DFT results

We ran MACE-MPA-0 (machine-learned potential) on TiNb2 in I4/mmm and found that its cell volume V (6 atoms) is 108.5 Å³.